Computed values

Task: estimate the r2SCAN+U result for langbeinite-type Mn2O12Rb2S3.
Answer: gap slope with pressure -3.6 meV/GPa, theoretical gap slope with log volume 0.18 eV, theoretical least direct gap slope with log volume 0.12 eV, log moment slope with log volume 0.02 and hydrostatic bulk modulus 50.3 GPa

Q: What does DFT-r2SCAN give for BaCeN2 [P63/mmc]?
A: The gap slope with pressure is -11.6 meV/GPa, the theoretical gap slope with log volume is 1.32 eV and the hydrostatic bulk modulus is 114 GPa.

Task: estimate the r2SCAN+rVV10 result for Se4Sn2Zn [C2].
Answer: gap slope with pressure -98.4 meV/GPa, theoretical gap slope with log volume 2.70 eV, theoretical least direct gap slope with log volume 2.64 eV and hydrostatic bulk modulus 27.5 GPa

Q: What does r2SCAN+U give for LaNiO6Te [C2]?
A: The gap slope with pressure is 9.7 meV/GPa, the theoretical gap slope with log volume is -1.36 eV, the theoretical least direct gap slope with log volume is -1.23 eV, the log moment slope with log volume is 1.13 and the hydrostatic bulk modulus is 139 GPa.

Q: What does DFT-r2SCAN give for Ca2HgSn [Fm-3m]?
A: The gap slope with pressure is -65.9 meV/GPa, the theoretical gap slope with log volume is 2.63 eV, the theoretical least direct gap slope with log volume is 2.57 eV and the hydrostatic bulk modulus is 40.0 GPa.

Q: What does DFT-r2SCAN give for Cu3MnS2Se2 [Cmm2]?
A: The gap slope with pressure is -88.6 meV/GPa, the theoretical gap slope with log volume is 3.57 eV, the theoretical least direct gap slope with log volume is 3.07 eV, the log moment slope with log volume is -0.12 and the hydrostatic bulk modulus is 40.3 GPa.

Q: What does r2SCAN+rVV10 give for C24H16Br4Cu2FeN8 [P-1]?
A: The gap slope with pressure is 7.0 meV/GPa, the theoretical gap slope with log volume is -0.13 eV, the theoretical least direct gap slope with log volume is -0.40 eV and the hydrostatic bulk modulus is 18.3 GPa.

Q: What does r2SCAN+rVV10 give for Sb2Te2O7 [C2/m]?
A: The gap slope with pressure is -20.7 meV/GPa, the theoretical gap slope with log volume is 0.67 eV, the theoretical least direct gap slope with log volume is 0.82 eV and the hydrostatic bulk modulus is 32.5 GPa.